DFT results

tetragonal copper aluminum ditelluride [I-42d], F_Te by r2SCAN+rVV10 with HSE06 band edges -> zero-phonon line for hole capture in charge state 0 1.23 eV, lattice relaxation energy for hole capture by the 0 charge state 0.54 eV, average phonon energy for hole capture in charge state 0 21 meV, lower limit on the Huang–Rhys factor for hole capture by a center of charge 0 25.8, classical barrier height E_b for nonradiative h⁺ capture at q = 0 0.22 eV, emission peak energy for radiative hole capture in charge state 0 0.69 eV
triclinic magnesium pyrovanadate [P-1], Si_V, 2i position, fractional coordinates 0.36, 0.29, 0.86 by r2SCAN with HSE06 band edges -> ZPL energy for electron capture by the 0 charge state 2.56 eV, relaxation energy E_rel (electron capture, initial charge 0) 1.05 eV, average vibrational quantum for electron capture by a centre of charge 0 66 meV, lower-bound Huang-Rhys factor for capture of an electron by the defect with charge 0 15.9, configuration-coordinate crossing-point barrier for electron capture by the 0 charge state 0.53 eV, free-to-bound emission peak (radiative electron capture, initial q = 0) 1.50 eV
tetragonal AgGaSiS4 [I-4], Sn_Ga by r2SCAN with HSE06 band edges -> zero-phonon line for hole capture in charge state 0 2.07 eV, lattice relaxation energy for hole capture by the 0 charge state 0.59 eV, average phonon energy for hole capture in charge state 0 36 meV, lower limit on the Huang–Rhys factor for hole capture by a center of charge 0 16.7, classical barrier height E_b for nonradiative h⁺ capture at q = 0 0.92 eV, emission peak energy for radiative hole capture in charge state 0 1.48 eV
tetragonal MgP2 [P43212], O_P, on the 8b lattice site at 0.2, 0.72, 0.44 by r2SCAN with HSE06 band edges -> ZPL energy for electron capture by the +1 charge state 1.11 eV, relaxation energy E_rel (electron capture, initial charge +1) 0.84 eV, average vibrational quantum for electron capture by a centre of charge +1 19 meV, lower-bound Huang-Rhys factor for capture of an electron by the defect with charge +1 44.3, configuration-coordinate crossing-point barrier for electron capture by the +1 charge state 0.02 eV
monoclinic SrSiN2 [P21/c], V_Sr by r2SCAN with HSE06 band edges -> ZPL energy for electron capture by the -1 charge state 3.33 eV, relaxation energy E_rel (electron capture, initial charge -1) 0.62 eV, average vibrational quantum for electron capture by a centre of charge -1 78 meV, lower-bound Huang-Rhys factor for capture of an electron by the defect with charge -1 7.9, configuration-coordinate crossing-point barrier for electron capture by the -1 charge state 2.99 eV, free-to-bound emission peak (radiative electron capture, initial q = -1) 2.71 eV
hexagonal WMo3S8 [P-6m2], V_Mo, Wyckoff site 2h, x = 1/3, y = 2/3, z = 0.25 by r2SCAN+rVV10 with HSE06 band edges -> ZPL energy for electron capture by the -1 charge state 0.86 eV, relaxation energy E_rel (electron capture, initial charge -1) 0.18 eV, average vibrational quantum for electron capture by a centre of charge -1 10 meV, lower-bound Huang-Rhys factor for capture of an electron by the defect with charge -1 18.4, configuration-coordinate crossing-point barrier for electron capture by the -1 charge state 0.63 eV, free-to-bound emission peak (radiative electron capture, initial q = -1) 0.67 eV
monoclinic strontium thiocyanate [C2/c], Li_Sr by r2SCAN with HSE06 band edges (remark: further charges may be stable) -> ZPL energy for electron capture by the 0 charge state 3.69 eV, relaxation energy E_rel (electron capture, initial charge 0) 0.96 eV, free-to-bound emission peak (radiative electron capture, initial q = 0) 2.74 eV, emission FWHM at 300 K for electron capture in charge state 0 0.60 eV
orthorhombic CdZn3Se4 [Amm2], V_Cd by r2SCAN+rVV10 with HSE06 band edges -> ZPL energy for electron capture by the -1 charge state 1.08 eV
tetragonal calcium tungstate, Gd_Ca by r2SCAN with HSE06 band edges (remark: further charges may be stable) -> zero-phonon line for hole capture in charge state 0 4.44 eV, lattice relaxation energy for hole capture by the 0 charge state 0.95 eV, average phonon energy for hole capture in charge state 0 84 meV, lower limit on the Huang–Rhys factor for hole capture by a center of charge 0 11.3, classical barrier height E_b for nonradiative h⁺ capture at q = 0 3.19 eV, emission peak energy for radiative hole capture in charge state 0 3.49 eV
monoclinic ScVTe2O8 [P21/c], Zr_Sc by r2SCAN+rVV10 with HSE06 band edges (remark: further charges may be stable) -> zero-phonon line for hole capture in charge state 0 3.19 eV, lattice relaxation energy for hole capture by the 0 charge state 0.98 eV, average phonon energy for hole capture in charge state 0 75 meV, lower limit on the Huang–Rhys factor for hole capture by a center of charge 0 13.1, classical barrier height E_b for nonradiative h⁺ capture at q = 0 1.24 eV, emission peak energy for radiative hole capture in charge state 0 2.21 eV
tetragonal LiCuO [I4/mmm], H_i by r2SCAN with HSE06 band edges -> zero-phonon line for hole capture in charge state -1 1.61 eV, lattice relaxation energy for hole capture by the -1 charge state 0.25 eV, emission peak energy for radiative hole capture in charge state -1 1.35 eV, PL FWHM (300 K, hole capture, initial charge -1) 0.33 eV
ordered AgGaTe1.5Se0.5 [C2, No. 5], Tb substituting for Ag by r2SCAN+rVV10 with HSE06 band edges (remark: further charges may be stable) -> zero-phonon line for hole capture in charge state 0 0.94 eV, lattice relaxation energy for hole capture by the 0 charge state 0.22 eV, average phonon energy for hole capture in charge state 0 13 meV, lower limit on the Huang–Rhys factor for hole capture by a center of charge 0 16.4, classical barrier height E_b for nonradiative h⁺ capture at q = 0 0.60 eV, emission peak energy for radiative hole capture in charge state 0 0.72 eV
scheelite-type rubidium periodate, H_i by r2SCAN with HSE06 band edges -> zero-phonon line for hole capture in charge state 0 2.80 eV, lattice relaxation energy for hole capture by the 0 charge state 1.72 eV, average phonon energy for hole capture in charge state 0 32 meV, lower limit on the Huang–Rhys factor for hole capture by a center of charge 0 53.7, classical barrier height E_b for nonradiative h⁺ capture at q = 0 0.17 eV, emission peak energy for radiative hole capture in charge state 0 1.08 eV
β-zinc diphosphide [P21/c], H_i by r2SCAN with HSE06 band edges -> ZPL energy for electron capture by the 0 charge state 0.95 eV, relaxation energy E_rel (electron capture, initial charge 0) 0.82 eV
beta-GaS [P63/mmc], S vacancy by r2SCAN+rVV10 with HSE06 band edges (remark: further charges may be stable) -> zero-phonon line for hole capture in charge state -1 1.69 eV, lattice relaxation energy for hole capture by the -1 charge state 0.43 eV, average phonon energy for hole capture in charge state -1 24 meV, lower limit on the Huang–Rhys factor for hole capture by a center of charge -1 18.4, emission peak energy for radiative hole capture in charge state -1 1.26 eV
YAG garnet, Ti_Al, on the 16a site, fractional coordinates 0, 0, 0 by r2SCAN with HSE06 band edges -> zero-phonon line for hole capture in charge state 0 4.53 eV, lattice relaxation energy for hole capture by the 0 charge state 1.17 eV, average phonon energy for hole capture in charge state 0 79 meV, lower limit on the Huang–Rhys factor for hole capture by a center of charge 0 14.8, emission peak energy for radiative hole capture in charge state 0 3.36 eV
orthorhombic LaInS3 [Pnma], S_In by r2SCAN with HSE06 band edges (remark: further charges may be stable) -> ZPL energy for electron capture by the +2 charge state 1.62 eV, relaxation energy E_rel (electron capture, initial charge +2) 0.27 eV, average vibrational quantum for electron capture by a centre of charge +2 27 meV, configuration-coordinate crossing-point barrier for electron capture by the +2 charge state 1.66 eV, free-to-bound emission peak (radiative electron capture, initial q = +2) 1.34 eV, emission FWHM at 300 K for electron capture in charge state +2 0.29 eV
alpha-GeTe [R3m], interstitial Al by r2SCAN+rVV10 with HSE06 band edges (remark: further charges may be stable) -> ZPL energy for electron capture by the +3 charge state 0.36 eV, relaxation energy E_rel (electron capture, initial charge +3) 0.22 eV, average vibrational quantum for electron capture by a centre of charge +3 8 meV, lower-bound Huang-Rhys factor for capture of an electron by the defect with charge +3 25.5, configuration-coordinate crossing-point barrier for electron capture by the +3 charge state 0.03 eV
hexagonal BABF [P-62c], O_F by r2SCAN with HSE06 band edges -> ZPL energy for electron capture by the 0 charge state 5.39 eV, relaxation energy E_rel (electron capture, initial charge 0) 1.68 eV, average vibrational quantum for electron capture by a centre of charge 0 61 meV, lower-bound Huang-Rhys factor for capture of an electron by the defect with charge 0 27.6, configuration-coordinate crossing-point barrier for electron capture by the 0 charge state 2.06 eV, free-to-bound emission peak (radiative electron capture, initial q = 0) 3.72 eV
orthorhombic hafnia [Pca21], Gd_Hf by DD-RSH-CAM -> ZPL energy for electron capture by the 0 charge state 5.71 eV, relaxation energy E_rel (electron capture, initial charge 0) 1.31 eV, average vibrational quantum for electron capture by a centre of charge 0 49 meV, lower-bound Huang-Rhys factor for capture of an electron by the defect with charge 0 26.8, configuration-coordinate crossing-point barrier for electron capture by the 0 charge state 3.70 eV, free-to-bound emission peak (radiative electron capture, initial q = 0) 4.40 eV
orthorhombic MgZnSe2 [Pna21], Li_Zn by r2SCAN+rVV10 with HSE06 band edges (remark: further charges may be stable) -> ZPL energy for electron capture by the 0 charge state 2.58 eV, relaxation energy E_rel (electron capture, initial charge 0) 0.55 eV, average vibrational quantum for electron capture by a centre of charge 0 28 meV, lower-bound Huang-Rhys factor for capture of an electron by the defect with charge 0 19.8, configuration-coordinate crossing-point barrier for electron capture by the 0 charge state 1.89 eV, free-to-bound emission peak (radiative electron capture, initial q = 0) 2.03 eV
tetragonal SrCaSe2 [P4/nmm], V_Se, Wyckoff 2c, x = 0.25, y = 0.25, z = 0.38 by r2SCAN+rVV10 with HSE06 band edges (remark: further charges may be stable) -> ZPL energy for electron capture by the +2 charge state 1.55 eV, relaxation energy E_rel (electron capture, initial charge +2) 0.52 eV, average vibrational quantum for electron capture by a centre of charge +2 21 meV, lower-bound Huang-Rhys factor for capture of an electron by the defect with charge +2 25.2, configuration-coordinate crossing-point barrier for electron capture by the +2 charge state 0.50 eV, free-to-bound emission peak (radiative electron capture, initial q = +2) 1.02 eV
paracelsian-type SrGa2Si2O8, Si_Ga, 4e site (0.07, 0.69, 0.05) by r2SCAN with HSE06 band edges (remark: further charges may be stable) -> zero-phonon line for hole capture in charge state 0 5.53 eV, lattice relaxation energy for hole capture by the 0 charge state 2.08 eV, average phonon energy for hole capture in charge state 0 62 meV, lower limit on the Huang–Rhys factor for hole capture by a center of charge 0 33.8, classical barrier height E_b for nonradiative h⁺ capture at q = 0 1.43 eV, emission peak energy for radiative hole capture in charge state 0 3.45 eV
orthorhombic Si2(CN2)N2 [Aea2], Cu_i by r2SCAN with HSE06 band edges (remark: further charges may be stable) -> zero-phonon line for hole capture in charge state -1 3.31 eV, lattice relaxation energy for hole capture by the -1 charge state 0.97 eV, average phonon energy for hole capture in charge state -1 114 meV, lower limit on the Huang–Rhys factor for hole capture by a center of charge -1 8.5, classical barrier height E_b for nonradiative h⁺ capture at q = -1 1.40 eV, emission peak energy for radiative hole capture in charge state -1 2.33 eV